Simulation summary

We ran r²SCAN on Na14Tl (P42/mnm) and found that its net magnetic moment is 0.00 μB per formula unit.

We ran LAK on perovskite YTiO3 (Pnma) and found that its net magnetic moment is 1.0 μB per formula unit.

We ran r²SCAN on BCoFe (Fmmm) and found that its net magnetic moment is 3.56 μB per formula unit.

When Cs4OPt2 (C2/m) is calculated with r2SCAN+rVV10, the net magnetic moment is 0.00 μB per formula unit.

When Br6Cs2Ge (Fm-3m) is calculated with HSEsol, the net magnetic moment is 0.00 μB per formula unit.

When LiFe6Ge3Si (R3m) is calculated with GGA-PBE (remark: another spin order may be lower), the net magnetic moment is 9.64 μB per formula unit.

We ran r²SCAN on Zr6Cr3CuIr2 (Cmmm) (remark: another spin order may be lower) and found that its net magnetic moment is 4.00 μB per formula unit.

We ran r²SCAN on F6Li2Ti (P-31m) and found that its net magnetic moment is 0.00 μB per formula unit.

When AlGaO6Te (P312) is calculated with GGA-PBE, the net magnetic moment is 0.00 μB per formula unit.

When Cr4P3 (Cmcm) is calculated with r²SCAN, the net magnetic moment is 0.00 μB per formula unit.

We ran r²SCAN on BaN3Re (R3m) and found that its net magnetic moment is 0.00 μB per formula unit.

When CdCoO2 (Pmmm) is calculated with SCAN, the net magnetic moment is 0.00 μB per formula unit.

When Mg4N4Ti (Cmcm) is calculated with r²SCAN, the net magnetic moment is 0.00 μB per formula unit.

When CsCl-type FeTi is calculated with HSEsol, the net magnetic moment is 0.63 μB per formula unit.

When CoF6Sn (R-3) is calculated with DD-r2SCANH (remark: other calculations of this phase find no net moment), the net magnetic moment is 3.00 μB per formula unit.

When O9Rb2V4 (P42/m) is calculated with r2SCAN+U, the net magnetic moment is 0.00 μB per formula unit.